Simulation summary

Crystal & Symmetry & Case & Functional & Remark & Result \\
\hline
SnTe & Pnma, orthorhombic & electrons in the conduction band & HSE06+SOC & - & maximum S²σ/τ at 600 K for abs(S) ≥ 100 μV/K 23 ×10¹⁰ W/(m K² s); maximum S²σ/τ at 900 K for abs(S) ≥ 100 μV/K 61 ×10¹⁰ W/(m K² s) \\
Sr$_{2}$OCN$_{2}$ & R$\bar{3}$m, rhombohedral & missing O atom & hybrid DFT (HSE06) & further charges may be stable & charge-state transition level (2+/1+) referenced to the VBM 1.77 eV; charge-state transition level (2+/1+) under the CBM 3.14 eV; charge-state transition level (1+/0) referenced to the VBM 3.24 eV; charge-state transition level (1+/0) under the CBM 1.67 eV \\
Sn$_{3}$GaPd & C2/m, monoclinic & - & DFT (r2SCAN) & - & 5s-projected electron count per Sn site in the occupied bands 1.6; centroid of the occupied Sn 5s PDOS (E$_{F}$ = 0) -6.84 eV; 5p-projected electron count per Sn site in the occupied bands 2.3; centroid of the occupied Sn 5p PDOS (E$_{F}$ = 0) -3.41 eV \\
MgBaSbF & P4/nmm, tetragonal & - & r²SCAN+rVV10 & - & root-mean-square displacement of barium along the c axis at 298 K 0.115 Å; Ba RMS displacement ⊥ c at 298 K 0.098 Å; root-mean-square displacement of magnesium along the c axis at 298 K 0.121 Å; Mg RMS displacement ⊥ c at 298 K 0.100 Å; root-mean-square displacement of antimony along the c axis at 298 K 0.104 Å; Sb RMS displacement ⊥ c at 298 K 0.094 Å \\
Ti$_{4}$GeC$_{2}$S & P$\bar{6}$m2, hexagonal & - & DFT (r2SCAN) & - & EFG tensor eigenvalue V$_{zz}$ for Ge -21.8 ×10²¹ V/m²; asymmetry parameter η of the Ge EFG tensor 0.00; magnitude of the Ge quadrupole coupling constant 103 MHz; highest pure quadrupole resonance frequency of germanium 17.2 MHz; EFG tensor eigenvalue V$_{zz}$ for C 0.27 ×10²¹ V/m²; asymmetry parameter η of the C EFG tensor 0.00 \\
USrBa$_{2}$O$_{6}$ & P2$_{1}$/c, monoclinic & - & DFT (r2SCAN) & - & EFG tensor eigenvalue V$_{zz}$ for Ba -8.33 ×10²¹ V/m²; asymmetry parameter η of the Ba EFG tensor 0.09; magnitude of the Ba quadrupole coupling constant 47.5 MHz; highest pure quadrupole resonance frequency of barium 23.8 MHz; EFG tensor eigenvalue V$_{zz}$ for Sr 1.69 ×10²¹ V/m²; asymmetry parameter η of the Sr EFG tensor 0.28 \\
Ir5ZnGa4 & P4/mmm & - & DFT (r2SCAN) & - & bare Drude plasma energy 5.04 eV; minimum unscreened plasma energy over polarizations 4.76 eV; lowest bulk plasmon energy 19.90 eV; percentage of solar radiation absorbed by an opaque slab 46 %; luminous transmittance of a 10 nm thick film 28 %; hyperbolic bandwidth 0.00 eV \\
NpAg$_{2}$Se$_{3}$ & P31m, trigonal & - & r²SCAN+rVV10 & - & separation of the two highest valence bands in the VBM spin channel 0.00 eV \\
PtRhMg$_{4}$Si$_{2}$ & P$\bar{6}$m2, hexagonal & - & DFT (r2SCAN) & - & plasma frequency along the a axis 5.9 eV; c-axis plasma frequency 0.95 eV \\
Bi$_{2}$Tl & P6/mmm, hexagonal & - & optB86b-vdW & - & average volume per atom 31 Å³ per atom \\
In$_{3}$Pd$_{2}$Zr$_{3}$ & P$\bar{6}$2m, hexagonal & - & DFT (r2SCAN) & - & magnitude of the Pd quadrupole coupling constant 85.1 MHz; highest pure quadrupole resonance frequency of palladium 25.5 MHz; EFG tensor eigenvalue V$_{zz}$ for In -9.31 ×10²¹ V/m²; asymmetry parameter η of the In EFG tensor 0.29; magnitude of the In quadrupole coupling constant 174 MHz; highest pure quadrupole resonance frequency of indium 28.8 MHz \\
Zr$_{2}$N$_{2}$Te & P6$_{3}$/mmc, hexagonal & - & r²SCAN+rVV10 & - & density ρ 6.76 g cm⁻³; formation energy ΔE$_{cp}$ relative to the most competing phases -67 meV/atom; crystal binding energy relative to isolated atoms 6.52 eV per atom; DOS at the Fermi level 0.09 per eV per atom \\
Cu$_{7}$Co$_{2}$ & P$\bar{3}$1m, trigonal & lattice parameters set to Co$_{2}$Pt$_{7}$ values & PBEsol+DMFT & - & largest persistent d-electron local moment in the paramagnet 1.722 Bohr magnetons; instantaneous d-shell moment (maximum over sites) 1.900 Bohr magnetons \\
Rh$_{4}$Mg$_{3}$Ca & P4/mmm, tetragonal & - & DFT (r2SCAN) & - & average net Bader charge per Ca atom 1.22 e; average net Bader charge per Mg atom 1.57 e; average net Bader charge per Rh atom -1.48 e \\
Im-3m Cr(110) on F-43m TiNiSn(110) & - & - & r²SCAN+rVV10 & - & shortest interatomic distance across the interface 2.55 Å; dipole-induced potential shift at the interface 0.59 eV \\
ZnCa$_{2}$SbAs & P2$_{1}$/m, monoclinic & - & r²SCAN+rVV10 & - & heat of formation -1.0 eV per atom \\
BiLa$_{6}$O$_{12}$ & R$\bar{3}$, rhombohedral & - & optB88-vdW & - & calculated E$_{gap}$ 0.0 eV \\
filled skutterudite Fe4SmP12 & - & - & DFT (r2SCAN) & - & B$_{0}$ 166 GPa \\
Ba$_{3}$Si$_{5}$ & Cmcm, orthorhombic & - & DFT (r2SCAN) & - & C11 75.3 GPa; C12 24.0 GPa; C13 23.1 GPa; C22 67.6 GPa; C23 22.2 GPa; C33 92.6 GPa \\
Ir$_{2}$Nb$_{3}$Ta$_{3}$ & R32, rhombohedral & - & DFT (r2SCAN) & - & C11 402 GPa; C12 154 GPa; C13 183 GPa; C33 374 GPa; C44 152 GPa; C14 40.1 GPa \\
RuNiZr$_{2}$Sb$_{2}$ & I$\bar{4}$2d, tetragonal & - & DFT (r2SCAN) & - & maximum e$_{33}$ over all directions 0.41 C/m²; max. longitudinal piezo coefficient d 3.0 pC/N; maximum piezoelectric strain constant in shear 5.7 pC/N; hydrostatic piezoelectric strain coefficient (magnitude) 0.0 pC/N; maximum longitudinal piezoelectric voltage coefficient g$_{33}$* 13.2 mV m/N; maximum k_t² 0.3 % \\
C9H12N2O5 & P21 & - & r²SCAN+rVV10 & - & H–O nearest-neighbor distance 0.97 Å; H–N nearest-neighbor distance 1.02 Å; C–H nearest-neighbor distance 1.09 Å; C–O nearest-neighbor distance 1.22 Å; first-neighbor distance r(C–C) 1.50 Å \\
β-TaLi$_{3}$O$_{4}$ & - & Ti-for-Ta substitution & r²SCAN with HSE06 band edges & further charges may be stable & photoluminescence linewidth at 300 K for recombination of a conduction-band electron with the defect in charge state 0 0.82 eV \\
WBaTeO$_{5}$F$_{2}$ & P2$_{1}$/c, monoclinic & free holes & r²SCAN+SOC & - & largest ratio of power factor to scattering time at 300 K 6.4 ×10¹⁰ W/(m K² s); largest ratio of power factor to scattering time at 600 K 8.5 ×10¹⁰ W/(m K² s); largest ratio of power factor to scattering time at 900 K 8.4 ×10¹⁰ W/(m K² s) \\